crystal & space group & theory & result \\
\hline
Hf1 Os1 Si1 & Ima2 & r²SCAN & worst-axis ρ$_{0λ}$ 70.8 ×10⁻¹⁶ Ω m² \\
Ba1 Co1 Sn3 & I4mm & r²SCAN & worst-axis ρ$_{0λ}$ 43.4 ×10⁻¹⁶ Ω m² \\
Ga1 In5 Sr6 & Cmmm & r²SCAN & worst-axis ρ$_{0λ}$ 17.7 ×10⁻¹⁶ Ω m² \\
ordered Ba$_{0.5}$Ca$_{1.5}$Mg & P4/mmm & r²SCAN & worst-axis ρ$_{0λ}$ 38.9 ×10⁻¹⁶ Ω m² \\
ordered La$_{3}$IrSe$_{1.5}$S$_{0.5}$ & C2/m & r2SCAN+rVV10 & worst-axis ρ$_{0λ}$ 56.5 ×10⁻¹⁶ Ω m² \\
Au2 Ca1 Sc1 Si2 & P$\bar{6}$m2 & r²SCAN & worst-axis ρ$_{0λ}$ 20.3 ×10⁻¹⁶ Ω m² \\
Al1 La1 Mg1 Pt1 & Amm2 & r²SCAN & worst-axis ρ$_{0λ}$ 22.2 ×10⁻¹⁶ Ω m² \\
C1 La1 Mn2 Si1 & Cmcm & r²SCAN & worst-axis ρ$_{0λ}$ 113 ×10⁻¹⁶ Ω m² \\
SrAl8 & I4/mmm & r²SCAN & worst-axis ρ$_{0λ}$ 11.9 ×10⁻¹⁶ Ω m² \\
ThIr2Si2 & P4/nmm & r²SCAN & worst-axis ρ$_{0λ}$ 47.2 ×10⁻¹⁶ Ω m² \\
YRh2Ge & P63/mmc & r²SCAN & worst-axis ρ$_{0λ}$ 68.5 ×10⁻¹⁶ Ω m² \\
ordered BaGe$_{0.5}$Si$_{0.5}$ & Amm2 & r²SCAN & worst-axis ρ$_{0λ}$ 172 ×10⁻¹⁶ Ω m² \\
Rh2AuAl & P4/mmm & r²SCAN & worst-axis ρ$_{0λ}$ 15.4 ×10⁻¹⁶ Ω m² \\
Ag1 Au2 Zn8 & Immm & r²SCAN & worst-axis ρ$_{0λ}$ 13.7 ×10⁻¹⁶ Ω m² \\
TlIrO3 & R-3 & r2SCAN+rVV10 & worst-axis ρ$_{0λ}$ 377 ×10⁻¹⁶ Ω m² \\
As1 Ba3 Ga1 & C2/m & r2SCAN+rVV10 & worst-axis ρ$_{0λ}$ 334 ×10⁻¹⁶ Ω m²; current spin polarization 71 % \\
Ba4BiAs2 & I-42d & r2SCAN+rVV10 & worst-axis ρ$_{0λ}$ 49.9 ×10⁻¹⁶ Ω m² \\
Ag5 Ga1 Sc6 & Cmmm & r²SCAN & worst-axis ρ$_{0λ}$ 16.9 ×10⁻¹⁶ Ω m² \\
Bi4 Sr3 & Cmcm & r2SCAN+rVV10 & worst-axis ρ$_{0λ}$ 127 ×10⁻¹⁶ Ω m² \\
In1 Sn1 Y2 & P4/mmm & r²SCAN & worst-axis ρ$_{0λ}$ 17.7 ×10⁻¹⁶ Ω m² \\
Ag6 La5 Y1 & Cmmm & r²SCAN & worst-axis ρ$_{0λ}$ 17.0 ×10⁻¹⁶ Ω m² \\
Ga1 La3 Pt8 & R3m & r²SCAN & worst-axis ρ$_{0λ}$ 21.6 ×10⁻¹⁶ Ω m² \\
Br2 La4 Os1 Pt1 & P2/m & r2SCAN+rVV10 & worst-axis ρ$_{0λ}$ 221 ×10⁻¹⁶ Ω m² \\
Cu2 Ni1 Te4 Zn1 & I$\bar{4}$2m & r2SCAN+rVV10 & worst-axis ρ$_{0λ}$ 24.9 ×10⁻¹⁶ Ω m² \\